DFT results

r2SCAN run on Pd5CdAl4 in P4/mmm finished: avg. Bader charge (Pd) = -1.55 e, avg. Bader charge (Cd) = 0.35 e, avg. Bader charge (Al) = 1.85 e
r2SCAN run on RbAlMo2O8 in P-3m1 finished: avg. Bader charge (Rb) = 0.90 e, avg. Bader charge (Al) = 2.62 e, avg. Bader charge (Mo) = 2.75 e, avg. Bader charge (O) = -1.13 e
r2SCAN run on YZr2Ga in Cmcm, no. 63 finished: avg. Bader charge (Y) = 1.55 e, avg. Bader charge (Zr) = 0.25 e, avg. Bader charge (Ga) = -2.06 e
r²SCAN+rVV10 run on La6Sn2BiSe3 in C2/m, no. 12 finished: avg. Bader charge (La) = 1.56 e, avg. Bader charge (Sn) = -1.75 e, avg. Bader charge (Bi) = -1.56 e, avg. Bader charge (Se) = -1.42 e
r²SCAN+U run on Fe2PaVO8 in I-4m2, no. 119 finished: avg. Bader charge (Fe) = 1.84 e, avg. Bader charge (Pa) = 3.02 e, avg. Bader charge (V) = 2.39 e, avg. Bader charge (O) = -1.14 e
r2SCAN run on ZrPt5Al in P4/mmm, no. 123 finished: avg. Bader charge (Zr) = 1.96 e, avg. Bader charge (Pt) = -0.84 e, avg. Bader charge (Al) = 2.22 e
r²SCAN+rVV10 run on Rb3TlBr4 in I4/mmm, no. 139 finished: avg. Bader charge (Rb) = 0.84 e, avg. Bader charge (Tl) = 0.67 e, avg. Bader charge (Br) = -0.79 e
r2SCAN run on MoMnFe2 in F-43m, no. 216 finished: avg. Bader charge (Mo) = 0.19 e, avg. Bader charge (Mn) = 0.04 e, avg. Bader charge (Fe) = -0.12 e
r2SCAN run on Sr2Cu3ZnGa4 in P-4m2, no. 115 finished: avg. Bader charge (Sr) = 1.37 e, avg. Bader charge (Cu) = -0.52 e, avg. Bader charge (Zn) = -0.19 e, avg. Bader charge (Ga) = -0.25 e
r2SCAN run on ZrCoPtIn in F-43m finished: avg. Bader charge (Zr) = 1.65 e, avg. Bader charge (Co) = -0.29 e, avg. Bader charge (Pt) = -1.70 e, avg. Bader charge (In) = 0.34 e
r²SCAN+rVV10 run on Li2PdBr5 in Cmcm finished: avg. Bader charge (Li) = 0.91 e, avg. Bader charge (Pd) = 0.62 e, avg. Bader charge (Br) = -0.49 e
r²SCAN+rVV10 run on AcCdBiO in P4/nmm, no. 129 finished: avg. Bader charge (Ac) = 2.11 e, avg. Bader charge (Cd) = 0.25 e, avg. Bader charge (Bi) = -0.90 e, avg. Bader charge (O) = -1.46 e